Simulation summary

* orthorhombic Rb2PtS2 (Immm): r2SCAN+rVV10 n-type DOS effective mass 3.2 m0, N_c at 300 K 1.5e+20 cm⁻³, E_CB2 − E_CB1 1.92 eV, hole effective mass m_p* 1.4 m0, m_dh* 2.2 m0, N_V (300 K) 8.3e+19 cm⁻³
* rocksalt MnS: r²SCAN n-type DOS effective mass 4.1 m0, N_c at 300 K 2.1e+20 cm⁻³, E(next same-spin CB) − E(lowest CB) 0.86 eV, hole effective mass m_p* 0.44 m0, m_dh* 0.89 m0, N_V (300 K) 2.1e+19 cm⁻³
* FeP3 (P-1): r²SCAN n-type DOS effective mass 3.0 m0, N_c at 300 K 1.3e+20 cm⁻³, E_CB2 − E_CB1 0.23 eV, hole effective mass m_p* 2.7 m0, m_dh* 3.4 m0, N_V (300 K) 1.6e+20 cm⁻³
* trigonal CaEu(OH)2Cl2 (P3m1): r²SCAN n-type DOS effective mass 0.27 m0, N_c at 300 K 3.5e+18 cm⁻³, E(next same-spin CB) − E(lowest CB) 0.70 eV, separation between the spin-up and spin-down conduction band minima 0.16 eV, hole effective mass m_p* 21 m0, m_dh* 15 m0
* Ca2Ta2O7 (Cmc21): r²SCAN n-type DOS effective mass 0.92 m0, N_c at 300 K 2.2e+19 cm⁻³, E_CB2 − E_CB1 0.33 eV, hole effective mass m_p* 3.0 m0, m_dh* 4.7 m0, N_V (300 K) 2.6e+20 cm⁻³
* orthorhombic Sr5Sn2Te2 (Cmce): r2SCAN+rVV10 n-type DOS effective mass 3.4 m0, N_c at 300 K 1.5e+20 cm⁻³, E_CB2 − E_CB1 0.00 eV, hole effective mass m_p* 0.98 m0, m_dh* 4.6 m0, N_V (300 K) 2.5e+20 cm⁻³
* rhombohedral RbLaO2 (R-3m): r²SCAN n-type DOS effective mass 1.5 m0, N_c at 300 K 4.8e+19 cm⁻³, E_CB2 − E_CB1 1.69 eV, hole effective mass m_p* 2.2 m0, m_dh* 8.6 m0, N_V (300 K) 6.3e+20 cm⁻³
* triclinic C11H11IN4O (P-1): r2SCAN+rVV10 n-type DOS effective mass 7.2 m0, N_c at 300 K 4.8e+20 cm⁻³, E_CB2 − E_CB1 0.01 eV, m_dh* 20 m0, N_V (300 K) 2.2e+21 cm⁻³, energy spacing of the two uppermost valence bands 0.14 eV
* C2H2O4 (Pbca): r2SCAN+rVV10 n-type DOS effective mass 2.0 m0, N_c at 300 K 7.3e+19 cm⁻³, E_CB2 − E_CB1 0.14 eV, hole effective mass m_p* 4.1 m0, m_dh* 3.9 m0, N_V (300 K) 1.9e+20 cm⁻³
* monoclinic C9H21Bi (Pc): r2SCAN+rVV10 n-type DOS effective mass 3.0 m0, N_c at 300 K 1.3e+20 cm⁻³, E_CB2 − E_CB1 0.12 eV, hole effective mass m_p* 3.0 m0, m_dh* 6.8 m0, N_V (300 K) 4.5e+20 cm⁻³
* Cs2NaGa3F12 (R-3m): r²SCAN n-type DOS effective mass 0.54 m0, N_c at 300 K 9.8e+18 cm⁻³, E_CB2 − E_CB1 3.03 eV, hole effective mass m_p* 11 m0, m_dh* 19 m0, N_V (300 K) 2.1e+21 cm⁻³
* monoclinic Ba3Ga2Te6 (C2/c): r2SCAN+rVV10 n-type DOS effective mass 1.1 m0, N_c at 300 K 2.8e+19 cm⁻³, E_CB2 − E_CB1 0.22 eV, hole effective mass m_p* 0.73 m0, m_dh* 0.77 m0, N_V (300 K) 1.7e+19 cm⁻³